First-principles data

| Formula | Symmetry | Functional | Remark | Result |
|---|---|---|---|---|
| monoclinic MgV8O20 | #6 | r2SCAN+rVV10 | the magnetic order is undecided | maximum local magnetic moment 0.40 μB; saturation magnetization 0.07 T; absolute spin polarisation at the Fermi level 100 %; FM stabilisation energy against the most favourable competing order 0.0 meV per magnetic atom |
| triclinic Mn12O7F17 | #1 | r2SCAN+U shifted to the HSE06 gap | - | n(0) 2.02; clamped-ion dielectric permittivity ε(∞) 4.07; real part of the complex refractive index at 589 nm 2.10; zero-frequency electronic birefringence Δn(0) 0.603; birefringence at a wavelength of 589 nm 0.637; direct optical absorption onset E_onset at 1 μm⁻¹ 1.68 eV |
| rhombohedral CaZr4Se8 | #166 | r2SCAN+rVV10 | - | computed band gap Eg 0.00 eV |
| RuOF2 | P21 | r2SCAN shifted to the HSE06 gap | - | computed blueshift of the absorption onset from the bandgap 0.07 eV; direct optical absorption onset E_onset at 10 μm⁻¹ 1.93 eV; coefficient of direct absorption for 589 nm light 12 per μm; η_max of an ideal 0.5 μm thick solar cell (direct transitions only) 26.6 % |
| monoclinic (H3O)Al(H5O2)F5·2H2O | #7 | r2SCAN+rVV10 | - | elastic tensor component C46 -4.2 GPa |
| orthorhombic AuSn2 | #61 | r2SCAN | - | bulk modulus B0 67 GPa |
| tetragonal Mg11Mn7V6O24 | #115 | r2SCAN+U | - | bulk modulus B0 170 GPa |
| tetragonal Ba2US6 | #137 | r2SCAN+rVV10 | - | me* in the ab plane 4.1 m_0; me*[001] 33 m_0 |
| tetragonal Fe2Si | #123 | r2SCAN | - | absorptive part of the interband relative permittivity at 3 eV 18; absorptive part of the interband relative permittivity at 5 eV 6.6 |
| tetragonal PbHgO | #129 | r2SCAN+rVV10 | - | EFG Vzz (Pb) -24.8 ×10²¹ V/m²; Pb-site field-gradient asymmetry parameter 0.00; EFG Vzz (O) 0.07 ×10²¹ V/m²; O-site field-gradient asymmetry parameter 0.00; O quadrupolar coupling magnitude 0.041 MHz; highest O NQR frequency 0.012 MHz |
| tetragonal VPd14Sn | #123 | r2SCAN | - | average atomic basin volume of vanadium from Bader analysis 10.2 Å3; average atomic basin volume of palladium from Bader analysis 15.5 Å3; average atomic basin volume of tin from Bader analysis 14.5 Å3 |
| Y3Ag3Bi4 | I-43d | r2SCAN+rVV10 | - | computed smallest same-k valence-to-conduction gap with SOC 0.63 eV |